CoSbS in P213, (100) surface, ending in SbS over Co, from the bulk band edges | r²SCAN | VBM depth below vacuum: 5.21 eV
NaLi3(NH2)4 (001) surface in I-4, terminated by a half layer of Na, with 2 H beneath, from the bulk band edges | HSE06 | VBM depth below vacuum: 4.89 eV
Be2Si7S16 in I-42m, (100) surface | r²SCAN | VBM depth below vacuum: 6.41 eV
CuAsO4 (100) surface in I4_1md, t_film = 9.5 Å | TM | VBM depth below vacuum: 7.33 eV
SrMgSi (101) surface in Pnma, SrSi-terminated, with Sr beneath, from the bulk band edges | HSE06 | VBM depth below vacuum: 2.54 eV
MnF5 (021) surface in P2_1, F-terminated, with F beneath, from the bulk band edges | HSE06 (remark: The electron affinity lies outside the usual range, so it may be wrong) | VBM depth below vacuum: 11.44 eV
BaMn2Bi2 (103) surface in I4/mmm, Mn-terminated, with Bi beneath, from the bulk band edges | r2SCAN+rVV10 | VBM depth below vacuum: 3.81 eV
double perovskite NiMnIn2O6 (111) surface | r2SCAN+U | VBM depth below vacuum: 6.34 eV